Calculated properties

Within r2SCAN+U shifted to the HSE06 gap, CsFeBP2O8(OH) in P21/c is found to have a refractive index along the b axis at 589 nm of 1.66, a n<sub>a</sub>(589 nm) of 1.67 and a RI (λ = 589 nm, ⊥ ab plane) of 1.69.

Cs4CdNi3F12 in R-3m was studied in r2SCAN+U shifted to the HSE06 gap, where its n<sub>o</sub>(589 nm) equals 1.58 and its n<sub>c</sub>(589 nm) equals 1.59.

orthorhombic ZnTaNbO<sub>6</sub> in P2<sub>1</sub>2<sub>1</sub>2 was studied in r2SCAN shifted to the HSE06 gap, where its n<sub>a</sub>(589 nm) equals 2.25, its refractive index along the b axis at 589 nm equals 2.23 and its n<sub>c</sub>(589 nm) equals 2.17.

Within r2SCAN+U shifted to the HSE06 gap, Sr4Bi4Mn2Nb4O23 in C2/m is found to have a refractive index at 589 nm at 29° to the c axis of 2.36, a refractive index along the b axis at 589 nm of 2.36 and a refractive index at 589 nm for light polarized at 29° to a of 2.39.